Calculated properties

According to r²SCAN, Bi₂PbBa₄SbO₁₂ [R-3] has a unit-cell volume (hexagonal axes) of 960.0 Å³ and a number of formula units Z of 3.

According to vdW-DF-cx, BaClBr [P4/nmm] has a volume of the unit cell of 183.2 Å³ and a number of formula units Z of 2.